| Compound | Symmetry | Theory | Result |
|---|---|---|---|
| PbSeO3 | P21/m | r²SCAN+rVV10 | root mean square displacement (RMSD) of Pb along the crystallographic a axis at 298 K 0.111 angstrom; root-mean-square displacement of lead atoms along b at 298 K 0.141 angstrom; square root of the c-axis mean-square displacement (MSD) of Pb at 298 K 0.115 angstrom; root mean square displacement (RMSD) of Se along the crystallographic a axis at 298 K 0.094 angstrom; root-mean-square displacement of selenium atoms along b at 298 K 0.114 angstrom; square root of the c-axis mean-square displacement (MSD) of Se at 298 K 0.096 angstrom |
| TeSe5 | C2, no. 5 | r²SCAN+rVV10 | root-mean-square displacement of tellurium atoms along b at 298 K 0.132 angstrom; square root of the c-axis mean-square displacement (MSD) of Te at 298 K 0.105 angstrom; root-mean-square displacement of selenium atoms along b at 298 K 0.143 angstrom; square root of the c-axis mean-square displacement (MSD) of Se at 298 K 0.108 angstrom |
| NiMgSiO4 olivine | - | r²SCAN+U | root mean square displacement (RMSD) of Si along the crystallographic a axis at 298 K 0.062 angstrom; root-mean-square displacement of silicon atoms along b at 298 K 0.062 angstrom; square root of the c-axis mean-square displacement (MSD) of Si at 298 K 0.053 angstrom; root mean square displacement (RMSD) of O along the crystallographic a axis at 298 K 0.074 angstrom; root-mean-square displacement of oxygen atoms along b at 298 K 0.072 angstrom; square root of the c-axis mean-square displacement (MSD) of O at 298 K 0.067 angstrom |
| AlYO3 | R-3c, no. 167 | DFT (r2SCAN) | square root of the c-axis mean-square displacement (MSD) of Y at 298 K 0.091 angstrom; u_rms of Y perpendicular to c at 298 K 0.067 angstrom; square root of the c-axis mean-square displacement (MSD) of Al at 298 K 0.055 angstrom; u_rms of Al perpendicular to c at 298 K 0.055 angstrom; square root of the c-axis mean-square displacement (MSD) of O at 298 K 0.089 angstrom; u_rms of O perpendicular to c at 298 K 0.076 angstrom |
| Ni2FeSbO6 | R3 | r²SCAN+U | square root of the c-axis mean-square displacement (MSD) of Ni at 298 K 0.066 angstrom; u_rms of Ni perpendicular to c at 298 K 0.062 angstrom; square root of the c-axis mean-square displacement (MSD) of Fe at 298 K 0.064 angstrom; u_rms of Fe perpendicular to c at 298 K 0.062 angstrom; square root of the c-axis mean-square displacement (MSD) of Sb at 298 K 0.053 angstrom; u_rms of Sb perpendicular to c at 298 K 0.051 angstrom |
| Ni2GeSi | Pmc21 | DFT (r2SCAN) | root mean square displacement (RMSD) of Ni along the crystallographic a axis at 298 K 0.078 angstrom; root-mean-square displacement of nickel atoms along b at 298 K 0.068 angstrom; square root of the c-axis mean-square displacement (MSD) of Ni at 298 K 0.067 angstrom; root mean square displacement (RMSD) of Ge along the crystallographic a axis at 298 K 0.069 angstrom; root-mean-square displacement of germanium atoms along b at 298 K 0.069 angstrom; square root of the c-axis mean-square displacement (MSD) of Ge at 298 K 0.068 angstrom |
| Be3SrO4 | P-62c, no. 190 | DFT (r2SCAN) | square root of the c-axis mean-square displacement (MSD) of Sr at 298 K 0.068 angstrom; u_rms of Sr perpendicular to c at 298 K 0.079 angstrom; square root of the c-axis mean-square displacement (MSD) of Be at 298 K 0.074 angstrom; u_rms of Be perpendicular to c at 298 K 0.068 angstrom; square root of the c-axis mean-square displacement (MSD) of O at 298 K 0.088 angstrom; u_rms of O perpendicular to c at 298 K 0.073 angstrom |
| GaPdNiF6 | C2/c, no. 15 | r²SCAN+U | root mean square displacement (RMSD) of Ni along the crystallographic a axis at 298 K 0.091 angstrom; root-mean-square displacement of nickel atoms along b at 298 K 0.096 angstrom; square root of the c-axis mean-square displacement (MSD) of Ni at 298 K 0.123 angstrom; root mean square displacement (RMSD) of Pd along the crystallographic a axis at 298 K 0.110 angstrom; root-mean-square displacement of palladium atoms along b at 298 K 0.122 angstrom; square root of the c-axis mean-square displacement (MSD) of Pd at 298 K 0.104 angstrom |